DFT results

| Compound | Symmetry | Theory | Result |
|---|---|---|---|
| Cu3VS4 | I-42m | r2SCAN | unit cell volume 283.5 Å³; number of atoms in the cell 16; volume per atom 17.72 Å³ |
| Si2(CN2)N2 | Aea2 | r2SCAN+rVV10 | unit cell volume (Z = 4) 366.5 Å³ |
| Ga6NP4As | P3m1 | GFN1-xTB (tight binding) | unit cell volume 254.7 Å³; number of formula units Z 1; volume per atom 21.23 Å³ |
| Pt2Be2In | I4/mmm | r2SCAN | unit cell volume 144.0 Å³; number of atoms in the cell 10 |
| MnFeIr | I4mm | r2SCAN | unit cell volume (6 atoms) 81.60 Å³; volume per atom 13.60 Å³ |
| Co2TaSi2 | Fmmm | SCAN | unit cell volume (20 atoms) 245.7 Å³ |
| rock-salt CaSe | - | r2SCAN+rVV10 | unit cell volume 205.8 Å³; number of atoms in the cell 8; volume per atom 25.72 Å³ |
| AgGaGeSe4 | I-4 | r2SCAN+rVV10 | unit cell volume (14 atoms) 347.5 Å³ |
| Nb5Cu | P4/mmm | LDA | unit cell volume 97.05 Å³; number of atoms in the cell 6; volume per atom 16.18 Å³ |
| KHBr2 | R-3m | PET-OMat-S+D3(BJ) (machine-learned potential) | unit cell volume (hexagonal axes, 12 atoms) 431.2 Å³; volume per atom 35.93 Å³ |
| Ca3Rh2Ag | P4/mmm | r2SCAN | unit cell volume (6 atoms) 127.7 Å³ |
| Pb2ZrSnO6 | R3m | r2SCANh | unit cell volume (hexagonal axes, Z = 3) 423.9 Å³ |
| FeCrVO7 | Cc | PBE | unit cell volume 1121 Å³; number of formula units Z 4 |
| V4ZnC2S | P-6m2 | PBEsol | unit cell volume 90.12 Å³; number of formula units Z 1; volume per atom 11.26 Å³ |
| WAl3 | I4/mmm | PET-OMat-S (machine-learned potential) | unit cell volume 121.4 Å³; number of formula units Z 2 |
| Cs4BeBi2 | R-3m | PET-OMat-S (machine-learned potential) | unit cell volume (hexagonal axes) 1143 Å³; number of formula units Z 3 |
| SrZnOTe | P63mc | PBEsol | unit cell volume (8 atoms) 182.4 Å³ |
| CuAu-I Ga0.5Al0.5As | - | PBEsol | unit cell volume 91.26 Å³; number of atoms in the cell 4 |
| GaGeSbSe | P3m1 | r2SCAN+rVV10 | unit cell volume (4 atoms) 109.2 Å³ |
| ordered Ge0.75Si0.25 | P-4m2 | r2SCAN | unit cell volume (4 atoms) 88.16 Å³ |
| Dy8CoGa3 | P63mc | PBE | unit cell volume (24 atoms) 602.2 Å³ |
| Sn2NiF6 | P-3 | r2SCAN+rVV10 | unit cell volume 121.7 Å³; number of formula units Z 1 |
| Zr3AlN | Cmcm | PET-OMat-S (machine-learned potential) | unit cell volume (20 atoms) 350.9 Å³; volume per atom 17.54 Å³ |
| chalcopyrite BeSiAs2 | I-42d | LDA | unit cell volume 295.3 Å³; number of atoms in the cell 16 |
| Zn(OH)F | Pnma | r2SCAN | unit cell volume (Z = 4) 149.4 Å³ |
| CaSr5As4 | P-3m1 | PET-MAD-S 1.6 (machine-learned potential) | unit cell volume (10 atoms) 324.2 Å³ |
| w-BN | P63mc | r2SCAN | unit cell volume 23.66 Å³; number of atoms in the cell 4 |
| barite-type BaMnO4 | - | r2SCAN+rVV10 | unit cell volume 356.2 Å³; number of formula units Z 4; volume per atom 14.84 Å³ |
| YSc(PO4)2 | I-4m2 | r2SCAN | unit cell volume 270.2 Å³; number of formula units Z 2 |
| RhCo3Ni2 | P3m1 | SevenNet-l3i5 (machine-learned potential) | unit cell volume 69.89 Å³; number of formula units Z 1 |
| Cu2O | Imma | PBEsol | unit cell volume (Z = 4) 150.2 Å³; volume per atom 12.52 Å³ |
| SiGeO4 | Pnc2 | r2SCAN | unit cell volume 100.8 Å³; number of formula units Z 2; volume per atom 8.403 Å³ |